According to r2SCAN, Sc2NiIrGa4 in Amm2 has a states at the Fermi level per eV per atom of its element (Sc 3d) of 0.79, a states at the Fermi level per eV per atom of its element (Ni 3d) of 0.42, a states at the Fermi level per eV per atom of its element (Ir 5d) of 0.40, a states at the Fermi level per eV per atom of its element (Ga 4s) of 0.032 and a states at the Fermi level per eV per atom of its element (Ga 4p) of 0.31.

According to r2SCAN+rVV10, ordered CsPbBr0.5Cl2.5 in Amm2 has an electron density of states mass of 0.52 m_e, an effective density of conduction states at 300 K of 9.4e+18 per cm³, a distance to the next conduction band of 0.03 eV, a hole mass of 0.29 m_e, a hole density of states mass of 0.28 m_e and an effective density of valence states at 300 K of 3.6e+18 per cm³.

At the r2SCAN level, the (112) Pd5SnP surface in P4/mmm (terminated by 2 Pd over PdSnP) shows an outer atoms move out from slab middle (Pd) of -0.10 Å.

At the DD-RSH-CAM level, a silver-on-titanium substitution (Ag_Ti) in rutile (TiO2) shows a transition level above valence band (-2/-3) of 2.14 eV and a transition level below conduction band (-2/-3) of 1.93 eV.

At the r2SCAN level, Nb2Co3Ga2 in R3m shows an electrons per atom (filled shells, Nb 4d) of 4.3, a band centre from the Fermi level (filled shells, Nb 4d) of -2.75 eV, an electrons per atom (filled shells, Co 3d) of 7.9, a band centre from the Fermi level (filled shells, Co 3d) of -2.14 eV, an electrons per atom (filled shells, Ga 4s) of 1.1 and a band centre from the Fermi level (filled shells, Ga 4s) of -7.37 eV.

According to r2SCAN, Zn3(BO3)2 in C2/c has a shear modulus of 31 GPa and a Young's modulus of 85 GPa.

At the r2SCAN+rVV10 level, Fr2SnS4 in C2/m shows an electrons per atom (filled shells, Sn 5s) of 1.2, a band centre from the valence band top (filled shells, Sn 5s) of -8.25 eV, an electrons per atom (filled shells, Sn 5p) of 2.0, an electrons per atom (filled shells, S 3p) of 4.7 and a band centre from the valence band top (filled shells, S 3p) of -2.04 eV.

At the r2SCAN level, the (110) face of Z phase (CrNbN) (terminated by CrNbN over CrNbN) shows an outer atoms move out from slab middle (Cr) of -0.09 Å, an outer atoms move out from slab middle (Nb) of -0.07 Å and an outer atoms move out from slab middle (N) of 0.22 Å.

At the r2SCAN level, Ba2PdRuO6 in I4/m shows a largest spin moment within a sphere of 1.07 μB.

According to r2SCAN, V4AuGaC2 in P-6m2 has a shear modulus of 114 GPa, a Young's modulus of 286 GPa, a Poisson ratio of 0.26, a density of 8.50 g/cm³, a hydrostatic bulk modulus of 199 GPa and a universal anisotropy index of 0.05.

At the r2SCAN level, Ca2LaRuO6 in P-1 (evaluated at temperature T = 600 K) shows a lattice thermal conductivity of 1.6 W/(m K), an isotopically pure lattice thermal conductivity of 1.6 W/(m K), a lattice thermal conductivity in 100 nm grains of 1.5 W/(m K), a lattice thermal diffusivity of 0.55 mm²/s, an isochoric heat capacity of 2.94 MJ/(m³ K) and a heat capacity weighted anharmonic linewidth percent of frequency of 7.1.

According to r2SCAN with HSE06 band edges, a lanthanum-on-strontium substitution (La_Sr) in SrCuScSe2S in Cmcm (at the defect's most favorable μ limit) (remark: further charges may be stable) has a formation energy with Fermi level at valence band top (charge +1) of -0.72 eV and a formation energy with Fermi level at valence band top (charge 0) of 0.87 eV.

According to SevenNet-0+D3(BJ) (machine-learned potential), Sr3TaN3 in Cmcm has a shear modulus (Hill average) of 31.19 GPa, a Young's modulus (Hill average) of 81.94 GPa, a Poisson's ratio (Hill average) of 0.314, a longitudinal speed of sound in a polycrystal of 4.402 km/s, a transverse speed of sound in a polycrystal of 2.294 km/s and an elastic Debye temperature of 284.2 K.

At the r2SCAN+rVV10 level, Bi(HSeO3)(SeO3) in Cc shows an elastic constant (C46) of 1.0 GPa.

According to r2SCAN, SrRhO4 in C2/c has a density of 4.720 g/cm³, a mean distance to the nearest neighbour of 1.974 Å, a lattice constant a of 5.554 Å, a lattice constant b of 13.05 Å, a lattice constant c of 4.946 Å and a β of the conventional cell of 92.45 °.

According to SCAN, VRhSb in F-43m (at 7.5 GPa) has a density of states within about 0.2 eV of the Fermi level of 0.633 states/eV per atom, a mean Fermi velocity of 2.134 10⁵ m/s, a spin polarisation near the Fermi level of 100 % and a largest spin moment on one atom of 1.149 μB.